* KEuS2 in No. 166: r2SCAN+rVV10 resistivity times mean free path along worst axis 269 ×10⁻¹⁶ Ω m², spin polarisation of current 100 %